We ran r²SCAN + SOC on MgS (magnesium sulfide) (Pmmn) and found that its spin splitting of the valence band is 0.00 meV, its coefficient α of the SOC-induced valence-band spin splitting is 0.00 eV Å, its conduction-band spin splitting Δc is 0.00 meV and its linear spin-splitting coefficient of the conduction band is 0.00 eV Å.
We ran r²SCAN + SOC on AgBi2CuSe4 (Pmn21) and found that its spin splitting of the valence band is 35 meV and its conduction-band spin splitting Δc is 120 meV.
We ran r²SCAN + SOC on C12H18Cl4N4Zn (P-1) and found that its spin splitting of the valence band is 0.00 meV, its coefficient α of the SOC-induced valence-band spin splitting is 0.00 eV Å, its conduction-band spin splitting Δc is 0.00 meV and its linear spin-splitting coefficient of the conduction band is 0.00 eV Å.
We ran r²SCAN + SOC on Ca3BiN (calcium bismuth nitride) (P6_3/mmc) and found that its spin splitting of the valence band is 0.00 meV, its coefficient α of the SOC-induced valence-band spin splitting is 0.00 eV Å, its conduction-band spin splitting Δc is 0.00 meV and its linear spin-splitting coefficient of the conduction band is 0.00 eV Å.
We ran r²SCAN + SOC on Ca4Nb2O9 (calcium niobium oxide) (P2_1/c) and found that its spin splitting of the valence band is 0.00 meV, its coefficient α of the SOC-induced valence-band spin splitting is 0.00 eV Å, its conduction-band spin splitting Δc is 0.00 meV and its linear spin-splitting coefficient of the conduction band is 0.00 eV Å.
When Ba3YSb3 (barium yttrium antimonide) (C2/c) is calculated with r²SCAN + SOC, the spin splitting of the valence band is 0.00 meV, the coefficient α of the SOC-induced valence-band spin splitting is 0.00 eV Å, the conduction-band spin splitting Δc is 0.00 meV and the linear spin-splitting coefficient of the conduction band is 0.00 eV Å.
When AsCdCsSe3 (P2_1/c) is calculated with r²SCAN + SOC, the spin splitting of the valence band is 0.00 meV, the coefficient α of the SOC-induced valence-band spin splitting is 0.00 eV Å, the conduction-band spin splitting Δc is 0.00 meV and the linear spin-splitting coefficient of the conduction band is 0.00 eV Å.
We ran r²SCAN + SOC on Cs4BaV6O18 (cesium barium vanadium oxide) (R3c) and found that its spin splitting of the valence band is 5 meV and its conduction-band spin splitting Δc is 0.00 meV.
We ran r²SCAN + SOC on Br3FGe2 (C2/m) and found that its spin splitting of the valence band is 0.00 meV, its coefficient α of the SOC-induced valence-band spin splitting is 0.00 eV Å, its conduction-band spin splitting Δc is 0.00 meV and its linear spin-splitting coefficient of the conduction band is 0.00 eV Å.
When Cl8K2Po (C2/m) is calculated with r²SCAN + SOC, the spin splitting of the valence band is 0.00 meV, the coefficient α of the SOC-induced valence-band spin splitting is 0.00 eV Å, the conduction-band spin splitting Δc is 0.00 meV and the linear spin-splitting coefficient of the conduction band is 0.00 eV Å.
We ran r²SCAN + SOC on As2Se2S (P-1) and found that its spin splitting of the valence band is 0.00 meV, its coefficient α of the SOC-induced valence-band spin splitting is 0.00 eV Å, its conduction-band spin splitting Δc is 0.00 meV and its linear spin-splitting coefficient of the conduction band is 0.00 eV Å.
We ran r²SCAN + SOC on KAgTiF6 (potassium silver titanium fluoride) (P312) and found that its spin splitting of the valence band is 0.00 meV and its conduction-band spin splitting Δc is 0.00 meV.
We ran r²SCAN + SOC on C9H23N3Si (P-1) and found that its spin splitting of the valence band is 0.00 meV, its coefficient α of the SOC-induced valence-band spin splitting is 0.00 eV Å, its conduction-band spin splitting Δc is 0.00 meV and its linear spin-splitting coefficient of the conduction band is 0.00 eV Å.
When CdGeO5Sn (C2/c) is calculated with r²SCAN + SOC, the spin splitting of the valence band is 0.00 meV, the coefficient α of the SOC-induced valence-band spin splitting is 0.00 eV Å, the conduction-band spin splitting Δc is 0.00 meV and the linear spin-splitting coefficient of the conduction band is 0.00 eV Å.
We ran r²SCAN + SOC on C10H8BrN3O2 (P-1) and found that its spin splitting of the valence band is 0.00 meV, its coefficient α of the SOC-induced valence-band spin splitting is 0.00 eV Å, its conduction-band spin splitting Δc is 0.00 meV and its linear spin-splitting coefficient of the conduction band is 0.00 eV Å.
When NaHg2O2Cl (P6222) is calculated with r²SCAN + SOC, the spin splitting of the valence band is 7 meV, the coefficient α of the SOC-induced valence-band spin splitting is 0.13 eV Å and the conduction-band spin splitting Δc is 0.00 meV.
When ClF5K2Te (P2_1/c) is calculated with r²SCAN + SOC, the spin splitting of the valence band is 0.00 meV, the coefficient α of the SOC-induced valence-band spin splitting is 0.00 eV Å, the conduction-band spin splitting Δc is 0.00 meV and the linear spin-splitting coefficient of the conduction band is 0.00 eV Å.
We ran r²SCAN + SOC on Fr2PdH6 (francium palladium hydride) (Fm-3m) and found that its spin splitting of the valence band is 0.00 meV, its coefficient α of the SOC-induced valence-band spin splitting is 0.00 eV Å, its conduction-band spin splitting Δc is 0.00 meV and its linear spin-splitting coefficient of the conduction band is 0.00 eV Å.
When Bi2(SO4)(TeO3)2 (C2/c) is calculated with r²SCAN + SOC, the spin splitting of the valence band is 0.00 meV, the coefficient α of the SOC-induced valence-band spin splitting is 0.00 eV Å, the conduction-band spin splitting Δc is 0.00 meV and the linear spin-splitting coefficient of the conduction band is 0.00 eV Å.
When AgCd2GaSe2S2 (Cm) is calculated with r²SCAN + SOC, the spin splitting of the valence band is 0.00 meV, the coefficient α of the SOC-induced valence-band spin splitting is 0.26 eV Å, the conduction-band spin splitting Δc is 0.00 meV and the linear spin-splitting coefficient of the conduction band is 0.15 eV Å.
We ran r²SCAN + SOC on RbAgTiBr6 (P312) and found that its spin splitting of the valence band is 19 meV and its conduction-band spin splitting Δc is 0.00 meV.
When BaAgSeF (P4/nmm) is calculated with r²SCAN + SOC, the spin splitting of the valence band is 0.00 meV, the coefficient α of the SOC-induced valence-band spin splitting is 0.00 eV Å, the conduction-band spin splitting Δc is 0.00 meV and the linear spin-splitting coefficient of the conduction band is 0.00 eV Å.
When K2ZnSnTe4 (potassium zinc tin telluride) (I-42m) is calculated with r²SCAN + SOC, the spin splitting of the valence band is 38 meV, the conduction-band spin splitting Δc is 3 meV and the linear spin-splitting coefficient of the conduction band is 0.14 eV Å.
We ran r²SCAN + SOC on C8H8Br2O (P2_1) and found that its spin splitting of the valence band is 0.00 meV and its conduction-band spin splitting Δc is 1 meV.
When K3TlCr2O8 (potassium thallium chromium oxide) (P-3m1) is calculated with r²SCAN + SOC, the spin splitting of the valence band is 0.00 meV, the coefficient α of the SOC-induced valence-band spin splitting is 0.00 eV Å, the conduction-band spin splitting Δc is 0.00 meV and the linear spin-splitting coefficient of the conduction band is 0.00 eV Å.
When CaH6O16S4 (P-1) is calculated with r²SCAN + SOC, the spin splitting of the valence band is 0.00 meV, the coefficient α of the SOC-induced valence-band spin splitting is 0.00 eV Å, the conduction-band spin splitting Δc is 0.00 meV and the linear spin-splitting coefficient of the conduction band is 0.00 eV Å.
We ran r²SCAN + SOC on CsH2PO3 (cesium dihydrogen phosphite) (P2_1/c) and found that its spin splitting of the valence band is 0.00 meV, its coefficient α of the SOC-induced valence-band spin splitting is 0.00 eV Å, its conduction-band spin splitting Δc is 0.00 meV and its linear spin-splitting coefficient of the conduction band is 0.00 eV Å.
We ran r²SCAN + SOC on HgZnS2 (mercury zinc sulfide) (P3m1) and found that its spin splitting of the valence band is 0.00 meV, its conduction-band spin splitting Δc is 0.00 meV and its linear spin-splitting coefficient of the conduction band is 0.12 eV Å.
When BrCl4I3K8 (R-3m) is calculated with r²SCAN + SOC, the spin splitting of the valence band is 0.00 meV, the coefficient α of the SOC-induced valence-band spin splitting is 0.00 eV Å, the conduction-band spin splitting Δc is 0.00 meV and the linear spin-splitting coefficient of the conduction band is 0.00 eV Å.
When C14H15ClN2O2S (P-1) is calculated with r²SCAN + SOC, the spin splitting of the valence band is 0.00 meV, the coefficient α of the SOC-induced valence-band spin splitting is 0.00 eV Å, the conduction-band spin splitting Δc is 0.00 meV and the linear spin-splitting coefficient of the conduction band is 0.00 eV Å.
We ran r²SCAN + SOC on P4RuSi4 (P1) and found that its spin splitting of the valence band is 0.00 meV, its coefficient α of the SOC-induced valence-band spin splitting is 0.06 eV Å and its conduction-band spin splitting Δc is 12 meV.
When SrCd2Sb2 (strontium cadmium antimonide) (P-3m1) is calculated with r²SCAN + SOC, the spin splitting of the valence band is 0.00 meV, the coefficient α of the SOC-induced valence-band spin splitting is 0.00 eV Å, the conduction-band spin splitting Δc is 0.00 meV and the linear spin-splitting coefficient of the conduction band is 0.00 eV Å.